Crystal & Space group & Case & Theory & Result \\
\hline
MgIr2 & Cmcm & - & r2SCAN+rVV10 & bulk modulus K 226 GPa \\
RbCaCl3 & I4/mcm & (100) surface, 7.4 Å film & DFT-PBEsol & E$_{vac}$ − E$_{CBM}$ 2.0 eV \\
Sc$_2$Pt$_3$Si$_5$ & Cmc2$_1$ & - & DFT (r2SCAN) & average Bader volume of Sc 10.5 Å^3; average Bader volume of Pt 23.5 Å^3; average Bader volume of Si 13.2 Å^3 \\
Ba2ScWO6 & R-3m & - & r2SCAN+U & 11 component of the elastic stiffness tensor in Voigt notation 296 GPa; 12 component of the elastic stiffness tensor in Voigt notation 100 GPa; 13 component of the elastic stiffness tensor in Voigt notation 99.8 GPa; 33 component of the elastic stiffness tensor in Voigt notation 275 GPa; 44 component of the elastic stiffness tensor in Voigt notation 25.5 GPa; 14 component of the elastic stiffness tensor in Voigt notation 12.1 GPa \\
kotoite-type magnesium orthoborate & - & H interstitial & hybrid DFT (HSE06) & (+/−) CTL above the VBM 4.51 eV; (+/−) CTL below the CBM 2.76 eV \\
LiAgGa$_2$Te$_4$ & I$\bar{4}$ & - & r2SCAN+rVV10 & root-mean-square displacement of Li along one axis at 298 K 0.169 Å; root-mean-square displacement of Ag along one axis at 298 K 0.167 Å; root-mean-square displacement of Ga along one axis at 298 K 0.124 Å; root-mean-square displacement of Te along one axis at 298 K 0.126 Å \\
Ba4CaMn2O9 & P321 & - & r2SCAN+U & average Bader charge of Ba 1.56 e; average Bader charge of Ca 1.51 e; average Bader charge of Mn 1.93 e; average Bader charge of O -1.29 e \\
Zn$_2$TeSe & I$\bar{4}$2d & (1 0 2) surface plane, outermost layer Zn, subsurface Zn$_2$Te$_2$Se$_2$, from the bulk band edges & r2SCAN+rVV10 & E$_{vac}$ − E$_{CBM}$ 3.8 eV \\
C$_2$S$_7$Cl$_6$ & P$\bar{1}$ & - & r2SCAN+rVV10 & calculated E$_{gap}$ 3.0 eV \\
AlAsO4 & I41md & - & DFT (r2SCAN) & calculated E$_{gap}$ 1.7 eV \\
Fe$_4$Sb$_5$O$_{13}$ & P$\bar{1}$ & fixed Fe$_4$As$_5$O$_{13}$ cell & hybrid DFT (HSE06) & magnetization M 0.9 μB per atom \\
PbSn$_2$ZnS$_4$ & Cm & (100)-plane biaxial strain: +3% & hybrid DFT (HSE06) & average volume per atom 27 Å^3/atom \\